Formula, Space group, Theory, Result
orthorhombic BaCa2Pt, #63, r2SCAN, Ba 5p orbital occupancy per atom 6.0; occupied Ba 5p band center relative to the Fermi level -14.19 eV; Pt 5d orbital occupancy per atom 9.5; occupied Pt 5d band center relative to the Fermi level -3.05 eV
monoclinic AgO6SbSr2, #14, r2SCAN, O 2p orbital occupancy per atom 5.1; band center ε_2p − E_VBM of occupied O states -1.83 eV
cubic Ba8In3, #221, r2SCAN, Ba 5p orbital occupancy per atom 6.0; occupied Ba 5p band center relative to the Fermi level -14.67 eV; In 5s orbital occupancy per atom 1.7; occupied In 5s band center relative to the Fermi level -4.89 eV; In 5p orbital occupancy per atom 3.7; occupied In 5p band center relative to the Fermi level -0.73 eV
orthorhombic Cl5O2U2, #65, r2SCAN+U, Cl 3p orbital occupancy per atom 5.3; band center ε_3p − E_VBM of occupied Cl states -2.91 eV
Na4Ge2Se5, P-1, r2SCAN+rVV10, Ge 4s orbital occupancy per atom 1.3; band center ε_4s − E_VBM of occupied Ge states -8.89 eV; Ge 4p orbital occupancy per atom 2.4; Se 4p orbital occupancy per atom 4.8; band center ε_4p − E_VBM of occupied Se states -1.55 eV
orthorhombic LaS3Zr, #63, r2SCAN, La 5d orbital occupancy per atom 1.8; La 4f orbital occupancy per atom 0.2; occupied La 4f band center relative to the Fermi level -2.95 eV; Zr 4d orbital occupancy per atom 2.7; S 3p orbital occupancy per atom 4.6; occupied S 3p band center relative to the Fermi level -4.44 eV
tetragonal AsBaNb, #129, r2SCAN+rVV10, As 4p orbital occupancy per atom 4.2; occupied As 4p band center relative to the Fermi level -3.30 eV
monoclinic Fr2S4Sn, #12, r2SCAN+rVV10, Sn 5s orbital occupancy per atom 1.2; band center ε_5s − E_VBM of occupied Sn states -8.25 eV; Sn 5p orbital occupancy per atom 2.0; S 3p orbital occupancy per atom 4.7; band center ε_3p − E_VBM of occupied S states -2.04 eV
monoclinic C6K4N6V, #14, r2SCAN, N 2p orbital occupancy per atom 3.7; band center ε_2p − E_VBM of occupied N states -4.23 eV
Mg30CoAlO32, P4/mmm, r2SCAN+U, Co 3d orbital occupancy per atom 7.9; band center ε_3d − E_VBM of occupied Co states -0.86 eV; Al 3p orbital occupancy per atom 0.7; band center ε_3p − E_VBM of occupied Al states -6.99 eV; O 2p orbital occupancy per atom 5.5; band center ε_2p − E_VBM of occupied O states -5.17 eV
trigonal F2LiMn3S4, #164, r2SCAN+rVV10, Mn 3d orbital occupancy per atom 5.2; occupied Mn 3d band center relative to the Fermi level -3.42 eV; S 3p orbital occupancy per atom 4.7; occupied S 3p band center relative to the Fermi level -3.38 eV; F 2p orbital occupancy per atom 5.7; occupied F 2p band center relative to the Fermi level -5.91 eV
orthorhombic BPrS3, #33, r2SCAN, Pr 5d orbital occupancy per atom 1.7; B 2p orbital occupancy per atom 2.2; S 3p orbital occupancy per atom 4.5; band center ε_3p − E_VBM of occupied S states -2.21 eV